## TaLa₂NaO₆ in #14
r²SCAN results
volume of the unit cell: 277.6 Å³
number of formula units Z: 2

## Ni₇Ca₂B₃ in #191
GGA-PBE results
volume of the unit cell: 283.2 Å³
number of atoms in the cell: 24

## Os₂TiScBi₂KO₁₂ in #1
HSE results
volume of the unit cell: 246.2 Å³
number of atoms in the cell: 19

## L12 Cu₃Pt
r²SCAN results
volume of the unit cell: 50.20 Å³
number of formula units Z: 1
volume per atom: 12.55 Å³

## LaRh2B2P in I4/mmm
MACE-MPA-0 (machine-learned potential) results
volume of the unit cell (Z = 2): 181.3 Å³

## AlAuSi₂As₄ in #82
r²SCAN results
volume of the unit cell: 354.1 Å³
number of atoms in the cell: 16
volume per atom: 22.13 Å³

## Cu₆PtPdMg₄ in #166
GGA-PBEsol results
volume of the unit cell (hexagonal axes): 523.5 Å³
number of formula units Z: 3

## ordered Cd₀.₂₅Zn₀.₇₅S in #156
LDA results
volume of the unit cell (8 atoms): 158.1 Å³
volume per atom: 19.76 Å³

## MoSrS₄ in #141
HSE results
volume of the unit cell (24 atoms): 703.9 Å³

## La3Pd6Ga2 in Im-3m
r²SCAN results
volume of the unit cell: 892.8 Å³
number of formula units Z: 4

## YNiAgZn in R3m
SevenNet-l3i5 (machine-learned potential) results
volume of the unit cell (hexagonal axes): 224.2 Å³
number of atoms in the cell: 12
volume per atom: 18.69 Å³

## AgCr₆Ge₄ in #166
GGA-PBE results
volume of the unit cell (hexagonal axes): 454.1 Å³
number of formula units Z: 3

## WHfO₅ in #107
r²SCAN results
volume of the unit cell: 268.4 Å³
number of atoms in the cell: 14

## MgRuO4 in I41md
r²SCAN results
volume of the unit cell: 256.1 Å³
number of formula units Z: 4

## Hf₅S in #12
MACE-MPA-0 (machine-learned potential) results
volume of the unit cell: 250.8 Å³
number of formula units Z: 2

## Al₂Ga₃InN₆ in #8
r²SCAN results
volume of the unit cell: 280.8 Å³
number of atoms in the cell: 24

## Ta3NbAs2P2 in Cm
GGA-PBEsol results
volume of the unit cell: 260.5 Å³
number of formula units Z: 2

## Mo₃C₂ in #63
r²SCAN results
volume of the unit cell (Z = 4): 226.4 Å³

## SnCoGe in #216
r²SCAN results
volume of the unit cell (Z = 4): 204.5 Å³
volume per atom: 17.04 Å³

## rock-salt ScP in Fm-3m
r2SCAN+rVV10 results
volume of the unit cell (8 atoms): 149.3 Å³

## Ir₄Zr₃Ge₄ in #71
r²SCAN results
volume of the unit cell (Z = 2): 368.2 Å³

## Ga₂MnMo₃C₂ in #156
PET-OMat-S (machine-learned potential) results
volume of the unit cell: 102.9 Å³
number of formula units Z: 1

## B20 MnSi in #198
revTPSS results
volume of the unit cell: 89.60 Å³
number of atoms in the cell: 8
volume per atom: 11.20 Å³

## Bi₂Pb₄Po₂S₅ in #166
r2SCAN+rVV10 results
volume of the unit cell (hexagonal axes): 1123 Å³
number of formula units Z: 3

## HfMoCo4 in F-43m
GGA-PBE results
volume of the unit cell (Z = 4): 306.9 Å³

## MnFeCo3Ni3 in C2/m
GGA-PBEsol results
volume of the unit cell: 169.3 Å³
number of atoms in the cell: 16

## Ga₂NiCo₆Fe₃ in #164
r²SCAN results
volume of the unit cell: 136.2 Å³
number of atoms in the cell: 12
volume per atom: 11.35 Å³

## Ti₂WHfO₈ in #47
MACE-MPA-0 (machine-learned potential) results
volume of the unit cell (Z = 1): 140.3 Å³
volume per atom: 11.69 Å³

## KAcSn2Se4 in I4/mmm
GGA-PBEsol results
volume of the unit cell: 466.5 Å³
number of formula units Z: 2

## ZrCo₂Si₂ in #139
GGA-PBEsol results
volume of the unit cell: 132.2 Å³
number of atoms in the cell: 10

## GaAlNP in #1
BEEF-vdW results
volume of the unit cell (Z = 3): 189.2 Å³

## PtRbCsH₂ in #160
TM results
volume of the unit cell (hexagonal axes, Z = 3): 439.6 Å³